Computed values

1. Ti4AuZnC2 [P-6m2]: SevenNet-0 (machine-learned potential) unit cell volume (8 atoms) 113.4 Å³